| Compound | Symmetry | Method | Result |
|---|---|---|---|
| trigonal Au2Ga2SSe3 | P3m1 | PBE+D3(BJ) | volume of the conventional unit cell 193.7 Å³; number of atoms in the cell 8 |
| Pb2Zn2STe2Se | Pm | PET-OMAD-S (machine-learned potential) | volume of the conventional unit cell 222.2 Å³; number of formula units Z 1 |
| rock-salt HfC | Fm-3m | revPBE | volume of the conventional unit cell 101.8 Å³; number of formula units Z 4; volume per atom 12.72 Å³ |
| monoclinic Ti3SiO8 | P2/m | SevenNet-l3i5 (machine-learned potential) | volume of the conventional unit cell 120.5 Å³; number of formula units Z 1; volume per atom 10.04 Å³ |
| trigonal Fe3ICl5 | P31m | r²SCAN+rVV10 | volume of the conventional unit cell (9 atoms) 210.3 Å³ |
| tetragonal Sm3Y2Pt2Bi | I-42m | DFT (r2SCAN) | volume of the conventional unit cell 865.3 Å³; number of atoms in the cell 32 |
| Cs3SnSb3 | Cm | DFT (r2SCAN) | volume of the conventional unit cell 636.5 Å³; number of atoms in the cell 14 |
| tetragonal NbSnO4 | P-4m2 | MACE-MPA-0 (machine-learned potential) | volume of the conventional unit cell 71.94 Å³; number of formula units Z 1 |
| monoclinic La4SnBi2Se | P2/m | r²SCAN+rVV10 | volume of the conventional unit cell (Z = 1) 273.3 Å³ |
| orthorhombic MnFe5Co6 | Cmmm | MEAM (force field) | volume of the conventional unit cell 276.6 Å³; number of atoms in the cell 24 |
| rhombohedral CsRhS2 | R-3m | DFT (LDA) | volume of the conventional unit cell (hexagonal axes, 12 atoms) 251.0 Å³ |
| orthorhombic Tl2Ag3InTe4 | Pmn21 | DFT (PBEsol) | volume of the conventional unit cell 571.2 Å³; number of atoms in the cell 20 |